DFT results

Q: What does r2SCAN give for MgPt3Ga2 in #191?
A: The electrons per atom (filled shells, Pt 5d) is 9.1, the band centre from the Fermi level (filled shells, Pt 5d) is -3.81 eV, the electrons per atom (filled shells, Ga 4s) is 1.2, the band centre from the Fermi level (filled shells, Ga 4s) is -7.05 eV, the electrons per atom (filled shells, Ga 4p) is 2.2 and the band centre from the Fermi level (filled shells, Ga 4p) is -4.06 eV.

Q: What does r2SCAN shifted to the HSE06 gap give for Li3Bi2ScS6 in C2/m?
A: The theoretical onset above band gap is 0.61 eV, the onset of direct absorption at 10 per μm is 3.14 eV, the direct absorption at 589 nm is 0.00 per μm and the efficiency of an ideal solar cell 0.5 μm thick by direct absorption is 3.9 %.

Q: What does r2SCAN+rVV10 with HSE06 band edges give for tetragonal AlInAs2 (112) [zincblende (110)] deposited on cubic K2SiF6 (110)?
A: The valence offset (film less substrate) is 6.93 eV and the conduction offset (film less substrate) is -1.88 eV.

Q: What does r2SCAN give for La2YRh in #63?
A: The electrons per atom (filled shells, La 5d) is 2.3, the band centre from the Fermi level (filled shells, La 5d) is -1.46 eV, the electrons per atom (filled shells, La 4f) is 0.1, the band centre from the Fermi level (filled shells, La 4f) is -1.56 eV, the electrons per atom (filled shells, Y 4d) is 1.7 and the band centre from the Fermi level (filled shells, Y 4d) is -1.27 eV.

Task: estimate the r2SCAN+rVV10 result for BaSnS2 in #14 (calculated at 300 K).
Answer: median free path (heat carriers) 14 nm, median speed (heat carriers) 1.5 km/s and median lifetime (heat carriers) 8.4 ps

Task: estimate the DD-RSH-CAM with spin-orbit coupling result for Ga2Si4O11 in P-1.
Answer: theoretical excess of the least direct gap over the band gap by DD-RSH-CAM 0.00 eV

Q: What does r2SCAN give for ZnAl2GeP4 in #82?
A: The density is 3.24 g/cm³, the energy above competing phases is 14 meV/atom and the cohesive energy is 3.76 eV/atom.

Q: What does r2SCAN give for Ca4PI5 in C2/m?
A: The bulk modulus is 20 GPa.

Task: estimate the r2SCAN result for MnP-type MoAs.
Answer: bulk modulus 179 GPa

Q: What does r2SCAN give for Ba2MgPd4Sn3 in #115?
A: The resistivity times mean free path along worst axis is 30.2 ×10⁻¹⁶ Ω m².

Q: What does r2SCAN give for CoPaON in P4/mmm?
A: The states at the Fermi level per eV per atom of its element (Co 3d) is 0.16, the states at the Fermi level per eV per atom of its element (Pa 6d) is 0.25, the states at the Fermi level per eV per atom of its element (Pa 5f) is 1.60, the states at the Fermi level per eV per atom of its element (O 2p) is 0.022 and the states at the Fermi level per eV per atom of its element (N 2p) is 0.013.

Task: estimate the r2SCAN result for Ti8V3CrIr4 in #221.
Answer: volume 14.9 Å³ per atom

Q: What does r2SCAN+rVV10 give for Sn3TeS2 in #71?
A: The mean Bader charge (Sn) is 0.92 e, the mean Bader charge (Te) is -0.69 e and the mean Bader charge (S) is -1.03 e.

Q: What does SevenNet-l3i5 (machine-learned potential) give for Mg2ZnN2 in #12 (remark: without LO-TO splitting)?
A: The top optical phonon is 602 cm⁻¹.

Q: What does r2SCAN give for SrAlH5 in #57?
A: The mean longitudinal polar phonon is 96 meV.

Q: What does HSE06 give for ZnAl2B28 in P1?
A: The theoretical band gap is 1.27 eV.

Q: What does HSE06 give for the (110) surface of C54 TiSi2 in Fddd (8.2 Å film)?
A: The work function is 3.93 eV.
In the lab, TiSi2 (Fddd) shows a work function of 4 eV (approximate mid-value of reported values).

Task: estimate the r2SCAN result for Ca4SbPO in I4mm.
Answer: volume 23.9 Å³ per atom

Task: estimate the r2SCAN result for CaLa2Pd4Sb3 in #115.
Answer: mean interband ε2 from 800 to 2500 nm 22

Q: What does HSE06 give for MgFeF6 in #2?
A: The theoretical least direct gap is 2.27 eV.

Q: What does r2SCAN+rVV10 give for Th3Bi4 in #220 (calculated at 300 K)?
A: The frequency below which heat is carried (50%) is 41 cm-1 and the frequency below which heat is carried (90%) is 93 cm-1.

Q: What does PBEsol give for SnZrSi2O7 in #5?
A: The lowest optical phonon at the zone centre (negative if imaginary) is 47.71 cm⁻¹, the mean electronic relative permittivity is 4.236 and the long-wavelength refractive index (mean over directions) is 2.058.

Q: What does HISS give for Fe6Cu3PdNi2 in #123?
A: The net moment is 1.69 μB per atom.

Task: estimate the r2SCAN with HSE06 band edges result for F on O's site in Sn2O(SO4) in P-421c (site 8e at 0.15 0.32 0.44, in the growth that favours it most).
Answer: formation energy with Fermi level in mid gap 0.53 eV

Task: estimate the r2SCAN+U result for BaEuAg2Te2F2 in #99.
Answer: mean spins with what they induce (Eu) 6.98 μB

Task: estimate the r2SCAN+U result for Ag7FeF12 in #148.
Answer: shear modulus 10.9 GPa, Young's modulus 30.9 GPa, Poisson ratio 0.41, density 5.96 g/cm³, hydrostatic bulk modulus 54.2 GPa and universal anisotropy index 0.64

Q: What does r2SCAN give for La3Cu7Zn2 in R-3m?
A: The energy of formation is -0.16 eV per atom.

Q: What does r2SCAN give for CaCoZn11 in #12?
A: The field gradient Vzz (Ca) is -1.46 ×10²¹ V/m², the field gradient's asymmetry (Ca) is 0.49, the quadrupole coupling size (Ca) is 1.44 MHz, the highest NQR line (Ca) is 0.301 MHz, the field gradient Vzz (Co) is -0.72 ×10²¹ V/m² and the field gradient's asymmetry (Co) is 0.80.

Q: What does HSE06 give for a (11-20)-oriented surface of Zr3O in #182 (d_slab = 5.6 Å)?
A: The density of states within about 0.2 eV of the Fermi level is 0.485 states/eV per atom.

Task: estimate the r2SCAN result for Ba6Ag5Zn in Cmmm.
Answer: permittivity at 633 nm (ε1) 2.1 and permittivity at 633 nm (ε2) 4.9

Q: What does r2SCAN give for SrCrRuP2 in #119?
A: The elastic constant (C11) is 180 GPa, the elastic constant (C12) is 51.0 GPa, the elastic constant (C13) is 54.0 GPa, the elastic constant (C33) is 90.9 GPa, the elastic constant (C44) is 35.8 GPa and the elastic constant (C66) is 76.3 GPa.

Q: What does r2SCAN give for RbZn2P3O10 in C2/c?
A: The nearest neighbours (P–O) is 1.50 Å, the nearest neighbours (Zn–O) is 1.92 Å and the nearest neighbours (Rb–O) is 2.94 Å.